Q: What does MACE-MPA-0 (machine-learned potential) give for NbAlN in P4/nmm (remark: doubtful: the cell is unstable against strain in DFT)?
A: The elastic constant C44 is 58.70 GPa, the ν (Hill average) is 0.360, the longitudinal wave velocity of the polycrystalline aggregate is 6.981 km s⁻¹, the polycrystalline transverse sound velocity is 3.267 km s⁻¹ and the θ_D from the mean sound velocity is 474.7 K.

Task: estimate the SevenNet-0 (machine-learned potential) result for CaPdSi2Ge in I4mm.
Answer: elastic constant C44 5.01 GPa, ν (Hill average) 0.449, longitudinal wave velocity of the polycrystalline aggregate 4.197 km s⁻¹, polycrystalline transverse sound velocity 1.281 km s⁻¹ and θ_D from the mean sound velocity 162.9 K